Crystal, Space group, Functional, Remark, Net magnetic moment [μB/formula unit]
LaCo3Pd2, Cmmm, r²SCAN, another spin order may be lower, 5.06
FePO4, P-1, r2SCAN+U, -, 0.00
Ti3CoAl3Ge2, P-62m, r²SCAN, -, 2.01
ZnMoTeO6, P2_12_12, r²SCAN, -, 0.00
Ba2In2O5, Ima2, HSE06, -, 0.00